DFT results

La₄PtSeS₂ in P2/m
functional: r²SCAN+rVV10
energy above hull: 48 meV/atom
cohesive energy: 6.05 eV/atom
states at Fermi level: 0.58 per eV per atom
unenhanced Sommerfeld coefficient: 10.96 mJ/(mol K²)
density: 6.95 g/cm³
formation energy with spin-orbit coupling: -2.054 eV/atom

RbB₆ in Pm3̄m
functional: r²SCAN
energy above hull: 0.0 meV/atom
cohesive energy: 5.42 eV/atom
states at Fermi level: 0.19 per eV per atom
unenhanced Sommerfeld coefficient: 3.08 mJ/(mol K²)
density: 3.22 g/cm³

ZrPdAuIn in F4̄3m, +1% biaxial strain in the (111) plane
functional: PBEsol+DMFT
electronic heat capacity coefficient γ: 3.588 mJ/(mol K²)

LiSO₃F in C2/m
functional: r²SCAN+rVV10
isochoric heat capacity (50 K): 26.4 J/(mol K)
isochoric heat capacity (100 K): 46.8 J/(mol K)
isochoric heat capacity (200 K): 77.4 J/(mol K)
isochoric heat capacity (298 K): 97.8 J/(mol K)
isochoric heat capacity (600 K): 127.8 J/(mol K)
isochoric heat capacity (1000 K): 140.4 J/(mol K)

a-Y₂O₃-HfO₂-Ta₂O₅ (molar ratio 38.3:43.8:18)
functional: r²SCAN+rVV10
remark: a learned potential made the glass
vibrational entropy at 300 K: 2.49 k_B per atom
zero-point energy: 65.2 meV/atom

Mn2Ga2Sn in C2/m
functional: r²SCAN
energy above hull: 168 meV/atom
cohesive energy: 3.10 eV/atom
states at Fermi level: 0.34 per eV per atom
unenhanced Sommerfeld coefficient: 4.00 mJ/(mol K²)
density: 6.84 g/cm³
formation energy with spin-orbit coupling: -0.020 eV/atom

NbSb in P213
functional: PBEsol+DMFT
electronic heat capacity coefficient γ: 4.636 mJ/(mol K²)

CoNiCu in P4mm, (110) surface, 3.5 Å film
functional: PBEsol+DMFT
electronic heat capacity coefficient γ: 58.38 mJ/(mol K²)